According to MACE-MPA-0 (machine-learned potential), trigonal Sc6C (space group P-31m) has a volume of the conventional unit cell of 152.1 Å³, a number of atoms in the cell of 7 and a volume per atom of 21.73 Å³.
According to r2SCAN+rVV10, trigonal NiAuSn2 (space group P-3m1) has a volume of the conventional unit cell (Z = 1) of 77.06 Å³ and a volume per atom of 19.26 Å³.
According to PET-MAD-S 1.6+D3(BJ) (machine-learned potential), orthorhombic Hf4N4At3Br (space group Fmm2) has a volume of the conventional unit cell (48 atoms) of 1152 Å³.
At the r2SCAN+SOC level, rhombohedral LiOsO3 (space group R-3c) shows a volume of the conventional unit cell (hexagonal axes) of 294.1 Å³, a number of formula units Z of 6 and a volume per atom of 9.803 Å³.